DFT results

Calculations on MgAl3 [Pm-3m, cubic] with HISS+SOC yield a volume of the conventional unit cell of 69.62 Å³ and a number of atoms in the cell of 4.
Calculations on MgNbGa2 [P4/mmm, tetragonal] with HSE06 yield a volume of the conventional unit cell of 65.81 Å³, a number of atoms in the cell of 4 and a volume per atom of 16.45 Å³.
With r²SCAN+U, we obtain for Na3SrCrW2ReO12 [P2/c, monoclinic] a volume of the conventional unit cell of 455.6 Å³, a number of atoms in the cell of 40 and a volume per atom of 11.39 Å³.
Calculations on Cu6GaBi [Pmm2, orthorhombic] with PET-OMat-S (machine-learned potential) yield a volume of the conventional unit cell (8 atoms) of 116.0 Å³ and a volume per atom of 14.50 Å³.